Compound; Space group; Theory; Result
Ga5P3Se2S; Pmm2; r2SCAN; "αe 0.343; polaron binding energy for electrons 12 meV; e⁻ polaron eff. mass 0.25 m0; dimensionless Fröhlich hole–phonon coupling constant 0.784; binding energy E_pol of a hole polaron 28 meV; polaron mass for holes 1.2 m0"
Ca1 Ge1 O5 Sn1; #15; r2SCAN; "αe 2.12; polaron binding energy for electrons 118 meV; e⁻ polaron eff. mass 0.54 m0; mean energy of the longitudinal polar phonons 54 meV"
zinc(II) sulfide (ZnS); #156; r2SCAN; "αe 0.533; polaron binding energy for electrons 23 meV; e⁻ polaron eff. mass 0.22 m0; mean energy of the longitudinal polar phonons 42 meV"
Ba2 Br1 Cu1 O2; #166; r²SCAN+rVV10 and r²SCAN; "αe 3.30; polaron binding energy for electrons 106 meV; e⁻ polaron eff. mass 2.1 m0; mean energy of the longitudinal polar phonons 31 meV"